When aluminum tantalate (space group C2/m, monoclinic) is calculated with PET-MAD-S 1.6 (machine-learned potential), the conventional cell volume is 281.9 Å³, the number of formula units Z is 4 and the volume per atom is 11.75 Å³.